DFT results

C₂₆H₂₆S₂ (P-1) was studied in optB88-vdW, where its directionally averaged hole effective mass (harmonic mean) equals 2.121 m0.
Within r2SCAN meta-GGA, RhCoFe₆ (P4/mmm) is found to have a mean interband ε″ (800–2500 nm) of 37.